r2SCAN+rVV10 gives Ag2VF8 in C2/m a mean Ag Bader volume of 16.2 Å³, a mean V Bader volume of 5.7 Å³ and a mean F Bader volume of 13.4 Å³.
r2SCAN predicts that HfTaCu in No. 129 has a magnitude of e²qQ/h at the Ta site of 1252 MHz, a max. NQR freq. (Ta) of 268 MHz, an electric field gradient (EFG) Vzz at copper nuclei of -0.26 ×10²¹ V/m², a ηQ(Cu) of 0.00, a magnitude of e²qQ/h at the Cu site of 1.39 MHz and a max. NQR freq. (Cu) of 0.695 MHz.
r2SCAN+U predicts that CrSnO4 in I-4m2 has an electric field gradient (EFG) Vzz at chromium nuclei of -9.12 ×10²¹ V/m², a ηQ(Cr) of 0.00, a magnitude of e²qQ/h at the Cr site of 33.1 MHz, a max. NQR freq. (Cr) of 16.5 MHz, an electric field gradient (EFG) Vzz at tin nuclei of 10.8 ×10²¹ V/m² and a ηQ(Sn) of 0.00.
r2SCAN predicts that Sm2SiO4Te in No. 57 (calculated at 600 K) has a frequency at 50% cumulative lattice thermal conductivity of 59 cm-1 and a frequency at 90% cumulative lattice thermal conductivity of 270 cm-1.
PBE0 gives cubic MnZrF6 (+0.5% (001) biaxial strain) a maximum atom-resolved spin moment of 4.484 μB, an E_strained − E_unstrained of 0.489 meV atom⁻¹ and a mean biaxial stress (tension positive) of 0.880 GPa.
PBEsol predicts that MgHg3ZnTe5 in No. 160 (under 1.5 GPa) has a min. optical phonon freq. at Γ (imag. as negative) of 15.35 cm-1.
r2SCAN predicts that GdLu7O12 in I212121 (at 600 K) has a lattice thermal conductivity along the a axis within a single 100 nm grain of 3.8 W m-1 K-1, a lattice thermal conductivity κL of an individual 100 nm crystallite along the b axis of 3.6 W m-1 K-1 and a grain-interior phonon thermal conductivity parallel to c at 100 nm grain size of 3.7 W m-1 K-1.
r2SCAN predicts that FeAu4 in No. 139 has a logarithmic volume derivative of the magnetic moment of 0.28 and a bulk modulus under hydrostatic loading of 152 GPa.
r2SCAN+rVV10 predicts that C24H31BN9Tl in R3m (remark: elastically unstable) has a stiffness matrix element C11 of 23.1 GPa, a stiffness matrix element C12 of 15.8 GPa, a stiffness matrix element C13 of 2.7 GPa, a stiffness matrix element C33 of 25.0 GPa, a stiffness matrix element C44 of 0.4 GPa and a stiffness matrix element C14 of -3.2 GPa.
r2SCAN gives CaAgIn3 in No. 107 an ε″ (interband, 3 eV) of 14 and an ε″ (interband, 5 eV) of 2.5.
the study of doping limits (r2SCAN+rVV10, against HSE06's band edges) gives Hg2SnSe4 in No. 82 a CBM energy minus n-type Fermi-level pinning energy of -0.49 eV and an EF − EV at the p-type doping limit of 0.39 eV.
r2SCAN+D3(BJ) gives Y2O2BrI in No. 99 a harmonic mean of the directional hole effective masses of 0.729 m_e.
r2SCAN+rVV10 gives CsCaBiCl6 in No. 149 a Cs 5p orbital occupancy per atom of 6.0, a VBM-referenced center of mass of the occupied Cs 5p partial DOS of -6.04 eV, a Bi 6s orbital occupancy per atom of 2.0, a VBM-referenced center of mass of the occupied Bi 6s partial DOS of -8.58 eV, a Bi 6p orbital occupancy per atom of 1.8 and a Cl 3p orbital occupancy per atom of 5.6.
r2SCAN gives SrGa2Sn3 in No. 131 a density of 5.51 g/cm3, an energy above the convex hull of competing phases of 86 meV atom⁻¹, a cohesive energy (E_coh) of 3.14 eV atom⁻¹ and a total DOS at the Fermi energy of 0.25 per eV per atom.
r2SCAN+rVV10 predicts that Cmc21 Mg2PN3(100) on P42/mnm MgF2(101) has a work of separation per unit area of 1.68 J m-2, a shortest film–substrate distance of 1.92 Å and an interface dipole (ID) of -1.82 eV.
r2SCAN predicts that Rb2NaErF6 in Fm-3m has a shear modulus G of 24.0 GPa, an elastic modulus (E) of 60.5 GPa, a Poisson ratio (ν) of 0.26, a density of 4.66 g/cm3, a bulk modulus under hydrostatic loading of 42.2 GPa and a universal anisotropy index A^U of 0.26.